According to r2SCAN, Ca₂IrSi [No. 38] has a reflectance (λ = 450 nm) of 50 %, a reflectance (λ = 550 nm) of 51 %, a reflectance (λ = 633 nm) of 57 % and a reflectance (λ = 650 nm) of 56 %. According to r2SCAN+U, FeGa₂O₁₂P₃ [No. 5] (at 300 K) has a v_median of heat-carrying phonons of 2.6 km/s.